r²SCAN+rVV10 run on tetragonal silver iron gallium telluride AgFe2GaTe4 (I-42m, no. 121) finished: E_hull = 83 meV per atom, atomization energy per atom = 3.38 eV atom⁻¹, volumetric mass density = 5.78 g/cm^3, energy of formation including the spin-orbit interaction = -0.110 eV atom⁻¹
r²SCAN+rVV10 run on trigonal sodium cerium nitride Na2CeN2 (P-3m1, no. 164) finished: E_hull = 62 meV per atom, atomization energy per atom = 4.02 eV atom⁻¹, volumetric mass density = 4.78 g/cm^3
r²SCAN+rVV10 run on triclinic C20H20Cl2CoN4O10 (P-1, no. 2) finished: E_hull = 506 meV per atom, atomization energy per atom = 4.66 eV atom⁻¹, volumetric mass density = 1.79 g/cm^3
DFT-r2SCAN run on triclinic SrCaAs2O7 (P-1, no. 2) finished: E_hull = 0.0 meV per atom, atomization energy per atom = 4.97 eV atom⁻¹, volumetric mass density = 4.19 g/cm^3